Simulation summary

With r²SCAN, we obtain for tin-119 Mössbauer spectra of WV2SnO8 (Cmmm) a Sn isomer shift relative to CaSnO3 or SnO2 of 0.31 mm/s, a Sn Mössbauer ΔE_Q of 1.51 mm/s, an EFG tensor eigenvalue V_zz for Sn of -17.8 ×10²¹ V/m² and a Sn quadrupolar asymmetry parameter η_Q of 0.36. With SCAN, we obtain for Sc3As2 (R-3m) (remark: doubtful: it includes the strain energy of another functional's geometry) a formation energy per atom of -1.12 eV atom⁻¹. Calculations on Pd3Ni4Co (I4/mmm) with r²SCAN yield a real part of the dielectric function at 633 nm of -17 and an imaginary part of the dielectric function at 633 nm of 19. Calculations on PdRhSr6Ba2 (Fm-3m) with r²SCAN yield an EFG tensor eigenvalue V_zz for Ba of 0.00 ×10²¹ V/m², an EFG tensor eigenvalue V_zz for Sr of -7.86 ×10²¹ V/m², a Sr quadrupolar asymmetry parameter η_Q of 0.00, a Sr quadrupolar coupling constant C_Q (absolute value) of 57.9 MHz, a Sr NQR frequency ν_NQR (highest line) of 9.66 MHz and an EFG tensor eigenvalue V_zz for Rh of 0.00 ×10²¹ V/m². Calculations on FeMg2O4 (Cmmm) (at 300 K) with r2SCAN+U yield a lattice thermal conductivity of 24 W/(m K), a κ_L (isotopically pure) of 25 W/(m K), a κ_lat (grain size 100 nm) of 16 W/(m K), a phonon thermal diffusivity of 8.2 mm²/s, a constant-volume heat capacity of 2.89 MJ/(m³ K) and an anharmonic phonon linewidth as a percentage of phonon frequency (weighted by heat capacity) of 0.90. Calculations on InAu6Sr2 (P-3m1) with r²SCAN yield a per-atom electron population of the occupied Au(5d) states of 9.8, a DOS-weighted average of E − E_F over occupied Au 5d states of -4.33 eV, a per-atom electron population of the occupied In(5s) states of 1.5, a DOS-weighted average of E − E_F over occupied In 5s states of -5.79 eV, a per-atom electron population of the occupied In(5p) states of 2.6 and a DOS-weighted average of E − E_F over occupied In 5p states of -2.87 eV. Calculations on MoO3 (molybdenum(VI) oxide) (P6/mmm) with r²SCAN yield a bulk modulus B of 176 GPa. Calculations on the (101) surface of Al2Tm3 (P42/mnm) (Al-terminated, with Tm beneath) with r²SCAN yield an Al surface-atom displacement along the outward normal, referenced to the slab center of -0.20 Å. With r²SCAN, we obtain for Ba2InSnO6 (Fm-3m) a small-sphere absorption in water over the 400–700 nm range of 0.85 μm²/μm³ and a small-sphere absorption in water over the 700–1350 nm range of 16 μm²/μm³. Calculations on the (100) surface of Al2Fe2Mn (Cmmm) with r²SCAN yield a non-dissociative N2 adsorption energy with the r2SCAN functional of -0.33 eV. As measured, GaS (phase not stated) has a band gap of 2.5 eV (indirect, bulk). Calculations on GaS (gallium(II) sulfide) (Pnnm) with HSE yield a computed band gap of 2.64 eV. Calculations on CaCr2S4 (Imma) with r²SCAN yield a shear modulus of 48.2 GPa, a Young modulus of 118 GPa, a Poisson ratio of 0.23, a mass per unit volume of 3.31 g/cm³, a hydrostatic bulk modulus of 71.8 GPa and a universal anisotropy index (5G_V/G_R + K_V/K_R − 6) of 0.41.